{"formula": "monoclinic SrPb2CdCl8", "sg": "P2/m", "xc": "r2SCAN+rVV10", "electron mass 11° off the [10−1] direction [m_0]": 0.83, "electron mass 12° off the [101] direction [m_0]": 1.5, "electron effective mass along [010] [m_0]": 2.5}
{"formula": "C13H10N4S5", "sg": "C2", "xc": "HSE06+D3(BJ)", "computed band gap [eV]": 1.31}
{"formula": "monoclinic Sc2FeGe2", "sg": "C2/m", "case": "(001) surface plane, terminated by Sc over Ge", "xc": "DFT-r2SCAN", "work function φ [eV]": 3.50}
{"formula": "Y3Ti2Al9", "sg": "Immm", "xc": "DFT-r2SCAN", "4d orbital population per Y atom (occupied states)": 2.2, "occupied Y 4d band centre relative to EF [eV]": -1.99, "3d orbital population per Ti atom (occupied states)": 2.9, "occupied Ti 3d band centre relative to EF [eV]": -1.24, "3p orbital population per Al atom (occupied states)": 2.3, "occupied Al 3p band centre relative to EF [eV]": -2.86}